DFT results

[r²SCAN] TiSc2BeO6 in Pnma: volume of the unit cell (40 atoms) = 420.0 Å³
[GGA-PBE] Al2Cu5Mg in P4/mmm: volume of the unit cell = 107.2 Å³, number of formula units Z = 1
[GGA-PBEsol] Al2GaInO6 in Pm: cell volume (10 atoms) = 135.3 Å³
[rVV10] AuH4CoO4 in P-1: unit cell volume = 99.89 Å³, number of atoms in the cell = 10
[GGA-PBEsol] Ti2N2O in Cmc21: conventional cell volume (Z = 4) = 324.8 Å³
[EAM (force field)] CoPd5Ni6 in Pmm2: unit cell volume (12 atoms) = 154.4 Å³
[GGA-PBEsol] Pt5Cd in Cmmm: cell volume V (12 atoms) = 185.8 Å³
[r²SCAN] Pt6TaZr in P63/mmc: unit cell volume = 254.9 Å³, number of formula units Z = 2, volume per atom = 15.93 Å³
[r²SCAN] Pt6TiIn in P4/mmm: unit cell volume = 124.8 Å³, number of atoms in the cell = 8, volume per atom = 15.61 Å³
[GAM] Ga2ZnAgSr in I-4m2: volume of the unit cell (10 atoms) = 231.2 Å³
[r²SCAN] CsTbCdSe3 in Cmcm: unit-cell volume (24 atoms) = 772.3 Å³
[GGA-PBE] zinc blende gallium phosphide in F-43m: unit cell volume = 167.7 Å³, number of atoms in the cell = 8
[AM05] SnNbSr2O6 in P4/mmm: volume of the unit cell = 137.8 Å³, number of atoms in the cell = 10
[r2SCAN+U] ScMn2LiRb3F11 in C2/m: unit cell volume = 1052 Å³, number of formula units Z = 4
[r2SCAN+U] RuAlNi2Mg2O8 in Cmm2: volume of the conventional unit cell = 292.6 Å³, number of formula units Z = 2
[r²SCAN] CoFe3Si4 in P31: unit cell volume (24 atoms) = 259.4 Å³